DFT results

GaAl2N3 (Cc) was studied in r²SCAN, where its E_f equals -1.29 eV per atom.

C16H10CdN4S4 (C2) was studied in SCAN+rVV10 (remark: doubtful: it includes the strain energy of another functional's geometry), where its E_f equals 0.00 eV per atom.

La2I5Br (Amm2) was studied in rVV10, where its E_f equals -2.01 eV per atom.

Within r²SCAN, Ti5Mo2Zn2C6 (R-3m) is found to have an E_f of -0.70 eV per atom.

Within r²SCAN+rVV10, Cs2TcI6 (Fm-3m) is found to have an E_f of -1.00 eV per atom.

Within r²SCAN+U+rVV10, Rb2CuCl4 (Cmce) is found to have an E_f of -1.64 eV per atom.

Within WC, Fe3Pt2Ni5 (P4/mmm) (remark: doubtful: it includes the strain energy of another functional's geometry) is found to have an E_f of -0.05 eV per atom.

IrRuO4 (Cmmm) (superlattice with a 1 + 1 repeat) was studied in PBEsol, where its E_f equals -1.01 eV per atom.

Within r²SCAN+rVV10, MnIn2Se2S2 (C2) is found to have an E_f of -0.79 eV per atom.

SrIn2Al2 (I4/mmm) was studied in r²SCAN, where its E_f equals -0.32 eV per atom.

Within r²SCAN, Ba8IrAu2Zn (P2/m) is found to have an E_f of -0.37 eV per atom.

RhO (P4_2/mmc) was studied in r²SCAN, where its E_f equals -0.67 eV per atom. Experimentally, RhO (phase not stated) has a formation enthalpy of -21.7 kcal/mol (298 K).